First-principles data

- orthorhombic As1 Sc1 Ta1 Zn1 (Pmmn, orthorhombic): DFT (PBEsol) conventional cell volume (Z = 2) 145.5 Å³
- ZrInSi2 (P4/mmm): r2SCAN meta-GGA conventional cell volume (4 atoms) 73.15 Å³
- Ga2AlSb3 (P3m1): DFT (PBE) conventional cell volume 360.7 Å³, number of formula units Z 2
- 3C-SiC (F-43m): SevenNet-0 (machine-learned potential) conventional cell volume 83.94 Å³, number of formula units Z 4
- berndtite (SnS2) (P-3m1, trigonal): DFT-LDA conventional cell volume 64.72 Å³, number of atoms in the cell 3
- monoclinic Cu2 Ru1 Sc8 (C2/m, monoclinic): r2SCAN meta-GGA conventional cell volume (Z = 2) 444.8 Å³
- cubic As1 Cs1 Rb2 (Fm-3m, cubic): SCAN conventional cell volume 622.6 Å³, number of atoms in the cell 16
- parascandolaite (KMgF3): RPBE conventional cell volume (5 atoms) 71.20 Å³, volume per atom 14.24 Å³